DFT results

| crystal | space group | theory | result |
|---|---|---|---|
| cubic thallium manganese chloride | - | AM05 | volume of the unit cell 122.0 Å³; number of formula units Z 1 |
| MgPbO2 | P4mm, tetragonal | rev-vdW-DF2 | volume of the unit cell 70.00 Å³; number of atoms in the cell 4 |